MoRuCo (P63/mmc) | DFT-LDA | calculated VBM–CBM gap: 0.00 eV
SnTe$_2$ (P2$_1$/c) | HSE06+D3(BJ) | calculated VBM–CBM gap: 0.75 eV
Cu$_3$Ga$_2$ (C2/m) | DFT (PBEsol) | calculated VBM–CBM gap: 0.00 eV
UAsSe (P4/nmm) | HSE06 hybrid DFT | calculated VBM–CBM gap: 0.00 eV [expt.: band gap = 0 eV (PbFCl type, metallic, no gap)]